Computed values

Formula & Symmetry & Case & Functional & Remark & Result \\
\hline
wurtzite zinc oxide & - & H interstitial paired with a F dopant on an O site (H$_{\mathrm{i}}$–F$_{\mathrm{O}}$) & r2SCAN meta-GGA & F_O–H_i(+2) is lower with its parts further apart & association energy for (F$_{\mathrm{O}}$–H$_{\mathrm{i}}$)$^{2+}$ from F$_{\mathrm{O}}^{+}$ + H$_{\mathrm{i}}^{+}$ (positive means attraction) -0.49 eV \\
monoclinic Li$_{4}$Sr$_{3}$Ge$_{2}$N$_{6}$ & C2/m & - & HSE06 hybrid DFT & - & calculated electronic band gap 3.4 eV \\
orthorhombic TiGeSi$_{2}$O$_{8}$ & Immm & +0.8% biaxial strain in the (001) plane & r2SCAN meta-GGA & - & energy relative to the unstrained structure 2.818 meV/atom; mean in-plane stress σ$_{∥}$ (positive = tensile) 6.289 GPa \\
trigonal lanthanum fluoride (LaF$_{3}$) & P-3c1 & hole transport & HSE06 with spin–orbit coupling & - & thermoelectric power at 600 K and a carrier density of 1e+18 cm⁻³ 740 μV/K; thermoelectric power at 600 K and a carrier density of 1e+19 cm⁻³ 542 μV/K; thermoelectric power at 600 K and a carrier density of 1e+20 cm⁻³ 347 μV/K; thermoelectric power at 600 K and a carrier density of 1e+21 cm⁻³ 174 μV/K \\
orthorhombic Ca$_{2}$ZrO$_{4}$ & Pbam & Nb dopant on a Zr site (Nb$_{\mathrm{Zr}}$) & r²SCAN with HSE06 band edges & - & number of singly occupied orbitals in the +1 charge state 0.00; number of singly occupied orbitals in the 0 charge state 1 \\
monoclinic AgMn(SeO$_{4}$)$_{2}$ & C2/m & - & HSE06 hybrid DFT & - & calculated minimum direct band gap 2.09 eV \\
cubic sodium chlorate & - & hole transport & HSE06 with spin–orbit coupling & The holes are so heavy that they may hop rather than move in bands, which the calculation assumes & thermoelectric power at 900 K and a carrier density of 1e+18 cm⁻³ 853 μV/K; thermoelectric power at 900 K and a carrier density of 1e+19 cm⁻³ 654 μV/K; thermoelectric power at 900 K and a carrier density of 1e+20 cm⁻³ 456 μV/K; thermoelectric power at 900 K and a carrier density of 1e+21 cm⁻³ 255 μV/K \\
orthorhombic HfNb$_{4}$Mo & Amm2 & - & HSE06 hybrid DFT & - & calculated electronic band gap 0.0 eV \\
triclinic La$_{2}$Y$_{5}$Sc$_{2}$ & P-1 & - & r2SCAN meta-GGA & - & modulus of rigidity 20.3 GPa; tensile modulus 51.1 GPa; transverse contraction ratio 0.26; ρ$_{calc}$ 4.61 g/cm3; bulk modulus 34.7 GPa; A^U 1.8 \\
orthorhombic Y$_{4}$N$_{2}$S$_{3}$ & Pnnm & N vacancy (V$_{\mathrm{N}}$) & r²SCAN with HSE06 band edges & further charges may be stable & number of singly occupied orbitals in the +3 charge state 0.00; number of singly occupied orbitals in the +2 charge state 1; number of singly occupied orbitals in the +1 charge state 2 \\
triclinic C$_{10}$H$_{15}$N$_{5}$O$_{2}$ & P-1 & - & r²SCAN+rVV10 shifted to the HSE06 gap & - & refractive index at 589 nm for light polarized at 40° to a 1.52; n(589 nm) at 15° from the b axis 1.76; n (λ = 589 nm, E at 24° to c) 1.88 \\
Mg3Cd3Zn2O8 & P4mm & - & DFT (PBEsol) & - & C$_{44}$ 65.74 GPa; Poisson's ratio from the Hill-averaged bulk and shear moduli 0.316; polycrystalline P-wave velocity 6.136 km/s; polycrystalline transverse sound velocity 3.185 km/s; Θ$_{D}$ (elastic) 477.4 K \\